r2SCAN+rVV10 gives K2BaCdAs2 (Pmc21) an E_above_hull of 0.0 meV atom⁻¹, a cohesive energy of 2.73 eV/atom and a density ρ of 4.39 g/cm3.

r²SCAN predicts that SrMnN2 (I-42d) has a calculated bandgap energy of 0.00 eV.

r²SCAN predicts that Co4 Pd1 Se8 (F-43m, no. 216) has a Co-3d N(EF) per eV per Co atom of 0.41, a Pd-4d N(EF) per eV per Pd atom of 0.56 and a Se-4p N(EF) per eV per Se atom of 0.33.

GGA-PBEsol predicts that Mg2 Mn2 S3 Te1 (Cm, no. 8) (moments aligned in the same direction) has a net magnetic moment μ of 1.25 Bohr magnetons per atom.

HSE06 gives ZrTi3Pb2O4 (Amm2) an E_f of -2.03 eV/atom.

r²SCAN predicts that Na1 O4 S1 Tl1 (P31c, no. 159) has a NN S–O separation of 1.48 Å, a NN Na–O separation of 2.20 Å and a NN Tl–O separation of 2.81 Å.

PET-MAD-S 1.6 (machine-learned potential) gives Y2Pb (P4/nmm) (on the lattice of Y2Sb) a second-order elastic constant C44 of 29.56 GPa, a VRH Poisson's ratio of 0.273, an isotropic aggregate VP of 3.883 km s⁻¹, a polycrystalline transverse sound velocity of 2.171 km s⁻¹ and a Debye characteristic temperature from elastic data of 235.5 K.

r²SCAN predicts that Al3 Gd2 Rh1 (P63/mmc, no. 194) has a Gd-5d N(EF) per eV per Gd atom of 0.47, a Gd-4f N(EF) per eV per Gd atom of 0.025, a Rh-4d N(EF) per eV per Rh atom of 0.40 and an Al-3p N(EF) per eV per Al atom of 0.21.

HSE06 + spin-orbit coupling gives hole-type charge carriers in 27R-carborundum a Seebeck coefficient α for a doping density of 1e+18/cm³ at 300 K of 586 uV/K, a Seebeck coefficient α for a doping density of 1e+19/cm³ at 300 K of 388 uV/K and a Seebeck coefficient α for a doping density of 1e+20/cm³ at 300 K of 196 uV/K.

r2SCAN+U+rVV10 predicts that Cs6 Fe1 O5 Zn1 (Cm, no. 8) has a calculated bandgap energy of 2.03 eV.

GW (G0W0 from r2SCAN) gives zinc-blende cadmium(II) sulfide a calculated bandgap energy of 2.23 eV. In experiments on it, the band gap is 2.5 eV (cubic, 298 K).

r²SCAN gives RhPt2Ge3 (R-3c) a plasma energy of 6.59 eV, a √⟨v_F²⟩ of 8.45 ×10⁵ m/s, a resistivity–mean free path product (ρλ) of 10.1 ×10⁻¹⁶ Ω m², a lowest free-carrier plasma energy of 5.54 eV, a largest intraband plasma frequency of 7.06 eV and a ρ0λ along the best axis of 8.87 ×10⁻¹⁶ Ω m².

r²SCAN predicts that Sc2Fe5C4 (Fmmm) has a plasma energy of 3.16 eV, a √⟨v_F²⟩ of 2.37 ×10⁵ m/s, a resistivity–mean free path product (ρλ) of 12.5 ×10⁻¹⁶ Ω m², a lowest free-carrier plasma energy of 2.67 eV, a largest intraband plasma frequency of 3.43 eV and a ρ0λ along the best axis of 10.8 ×10⁻¹⁶ Ω m².

r²SCAN predicts that B2 Ca1 Co1 Ru2 (Cmmm, no. 65) has a d ln M/d ln V of 1.52 and an inverse volume compressibility of 177 GPa.

r²SCAN gives Rh5 Ti3 (Pbam, no. 55) a Ti-3d N(EF) per eV per Ti atom of 0.40 and a Rh-4d N(EF) per eV per Rh atom of 0.42.

r²SCAN predicts that ordered SrSn0.25Si0.75 (Pmm2, no. 25) has a σ_abs/V for a small spherical nanoparticle in water at λ = 400–700 nm of 10 μm²/μm³ and a σ_abs/V for a small spherical nanoparticle in water at λ = 700–1350 nm of 6.6 μm²/μm³.

HSE06 + spin-orbit coupling gives holes in Sr2SeS (R-3m) a Seebeck coefficient α for a doping density of 1e+18/cm³ at 600 K of 598 uV/K, a Seebeck coefficient α for a doping density of 1e+19/cm³ at 600 K of 402 uV/K, a Seebeck coefficient α for a doping density of 1e+20/cm³ at 600 K of 220 uV/K and a Seebeck coefficient α for a doping density of 1e+21/cm³ at 600 K of 88 uV/K.

HSE06 predicts that B1 O5 P1 Yb1 (P3221, no. 154) has a calculated smallest valence-to-conduction band separation at the same k-point of 3.38 eV, a calculated SOC-corrected band gap of 2.72 eV and a calculated minimum vertical band gap in the presence of SOC of 2.72 eV.

PET-OMAD-S (machine-learned potential) gives Al1 Ba2 Ge1 P1 (P21/m, no. 11) an E_f of -0.72 eV/atom.

HSE06 predicts that the (01-15) surface of SnGe7Te8 (R3m) (ending in 4 Te over 3 Ge, from the bulk band edges) has an E_vac − E_CBM of 3.94 eV.

PBE0 gives C4 Cs3 F4 O12 Pb5 Po1 Rb1 (R3m, no. 160) a calculated bandgap energy of 2.84 eV.

r²SCAN gives the (11-21) surface of Mo2C (P-31m) (ending in half a plane of C over 3 Mo) an average surface stress (fxx + fyy)/2 (positive in tension) of 1.8 N/m.

r²SCAN gives Al4 Co5 Cu1 (P4/mmm, no. 123) (at 10 gigapascals) an average DOS within approximately ±0.2 eV of the Fermi level of 0.518 states/eV per atom, a spin polarisation near the Fermi level of -53.03 % and a largest local spin magnetic moment μ_spin of 0.870 μB.

BEEF-vdW gives Hg3Zn3S4Te2 (P3m1) an E_f of -0.31 eV/atom.

r2SCAN+rVV10 shifted to the HSE06 gap gives In1 Mg1 Se3 Y1 (Cmcm, no. 63) a calculated absorption onset energy minus bandgap of 0.51 eV, a photon energy at which the direct absorption coefficient reaches 10 μm⁻¹ of 3.20 eV, an α_dir(589 nm) of 0.00 per μm and an ideal solar cell efficiency for a 0.5 μm thick absorber with direct absorption only of 9.2 %.

r²SCAN gives Co1 Mg1 N1 Rh2 (P4/mmm, no. 123) an ε2^inter(0.5 eV) of 56, an ε2^inter(0.75 eV) of 46, an ε2^inter(1 eV) of 39, an ε2^inter(1.25 eV) of 37, an ε2^inter(1.5 eV) of 33 and an ε2^inter(2 eV) of 17.

r2SCANh predicts that O5 Pb3 Ti1 (P21, no. 4) (remark: without LO-TO splitting) has a top zone-centre optical mode of 782 1/cm.

r2SCAN+SOC predicts that an Ag2 In1 Y3(110) slab (P4/mmm, no. 123) (5.1 Å thick) has an average DOS within approximately ±0.2 eV of the Fermi level of 1.315 states/eV per atom.

r²SCAN gives Bi1 Mg1 O3 (Pnma, no. 62) an absolute value of the nuclear quadrupole coupling constant of magnesium of 4.41 MHz and a highest ν_NQR(Mg) of 1.21 MHz.

GGA-PBEsol gives Cs1 In2 O2 Rb1 (P1, no. 1) a calculated bandgap energy of 0.73 eV.

SevenNet-l3i5 (machine-learned potential) predicts that Br6 Ir1 Zn1 (R-3, no. 148) has a second-order elastic constant C44 of 10.93 GPa, a VRH Poisson's ratio of 0.308, an isotropic aggregate VP of 2.643 km s⁻¹, a polycrystalline transverse sound velocity of 1.391 km s⁻¹ and a Debye characteristic temperature from elastic data of 156.2 K.

r²SCAN predicts that Hf1 In1 Pd1 Pt1 (F-43m, no. 216) has a Hf 5d electron count per atom (filled states) of 2.8, a centre of gravity of the occupied Hf 5d states with respect to the Fermi energy of -3.27 eV, a Pd 4d electron count per atom (filled states) of 9.3, a centre of gravity of the occupied Pd 4d states with respect to the Fermi energy of -3.59 eV, a Pt 5d electron count per atom (filled states) of 8.9 and a centre of gravity of the occupied Pt 5d states with respect to the Fermi energy of -3.93 eV.